Q: What does DFT-r2SCAN give for SnGe4O9 (100) (space group C2) (terminated by O over Ge (out of GeO), O (out of GeO) and O, from the bulk band edges)?
A: The conduction band minimum below the vacuum level is 3.81 eV.

Task: estimate the DFT-r2SCAN result for InCuFrF6 (space group Imma).
Answer: shortest Cu–F distance 1.88 Å, shortest In–F distance 2.06 Å and shortest Fr–F distance 3.23 Å

Q: What does DFT-r2SCAN give for PtHf2ScGeSi (space group Cmcm)?
A: The enthalpy of formation is -0.95 eV per atom.

Task: estimate the r²SCAN with HSE06 band edges result for a F_O center in SnTiO4 (space group I41md) (8b lattice site, (x, y, z) = (0, 0.2, 0.24), growth limit where this defect forms most easily) (remark: further charges may be stable).
Answer: defect formation energy ΔHD,q (q = +1, EF = EV) -2.72 eV and defect formation energy ΔHD,q (q = 0, EF = EV) 0.39 eV

Q: What does DFT-r2SCAN give for MoAs2 (space group C2/m)?
A: The optical absorption per unit volume of a small spherical particle in water between 400 and 700 nm is 6.7 μm²/μm³ and the optical absorption per unit volume of a small spherical particle in water between 700 and 1350 nm is 3.9 μm²/μm³.

Task: estimate the r²SCAN+rVV10 shifted to the HSE06 gap result for Co(BC4N4)2·2H2O (space group C2).
Answer: index of refraction along c at a wavelength of 589 nm 1.56, index of refraction for 589 nm light polarized perpendicular to the bc-plane 1.58 and index of refraction for b-polarized light (589 nm) 1.59

Task: estimate the DFT-r2SCAN result for Zr3Rh2IrZn3 (space group P-62m).
Answer: density of states at the Fermi energy 0.69 per eV per atom

Task: estimate the DFT-r2SCAN result for GaHf2N (space group R-3m).
Answer: enthalpy of formation -1.16 eV per atom

Task: estimate the r²SCAN with HSE06 band edges result for an O_P center in Cd2GeP4 (space group Pnma) (direct coordinates 0.1 0.25 0.96, Wyckoff symbol 4c).
Answer: zero-phonon line for hole capture in charge state 0 0.69 eV, relaxation energy for hole capture in charge state 0 0.26 eV, mean energy of the phonons coupled to hole capture by a centre of charge 0 18 meV, lower limit of the Huang-Rhys parameter for hole capture at q = 0 14.7, classical barrier for nonradiative hole capture in charge state 0 0.17 eV and vertical emission energy for radiative hole capture by the 0 state 0.43 eV

Task: estimate the DFT-HSE06 result for Be2Ag2KF7 (space group R32).
Answer: computed E_gap 4.31 eV

Task: estimate the r²SCAN+rVV10 result for Al2MgTe2Se2 (space group P1).
Answer: stiffness coefficient c44 29.7 GPa, stiffness coefficient c55 29.6 GPa, stiffness coefficient c66 23.1 GPa, stiffness coefficient c14 -0.7 GPa, stiffness coefficient c15 -1.1 GPa and stiffness coefficient c16 -1.4 GPa

Task: estimate the DFT-r2SCAN result for Mg13In3 (space group Amm2).
Answer: average volume of magnesium atoms by Bader partitioning 17.2 Å^3 and average volume of indium atoms by Bader partitioning 42.3 Å^3

Task: estimate the DFT-r2SCAN result for ReCa2LiN4 (space group P21/m).
Answer: bulk modulus 96 GPa

Q: What does DFT-r2SCAN give for the (11-20) surface of Sc4Au2AgGa (space group R-3m) (4.7 Å film)?
A: The average DOS within approximately ±0.2 eV of the Fermi level is 0.835 states/eV per atom.

Task: estimate the DFT-PBEsol result for NaCl-type CrC (under biaxial strain of -3% in the (001) plane, other dimensions fixed).
Answer: net magnetization 0.00 μ_B/atom

Task: estimate the r²SCAN+U result for VNiNa2F7 (space group Imma).
Answer: electron occupation of the 3d subshell per nickel atom 8.1, occupied Ni 3d band centre relative to the VBM -2.99 eV, electron occupation of the 3d subshell per vanadium atom 2.9, occupied V 3d band centre relative to the VBM -2.36 eV, electron occupation of the 2p subshell per fluorine atom 5.7 and occupied F 2p band centre relative to the VBM -4.74 eV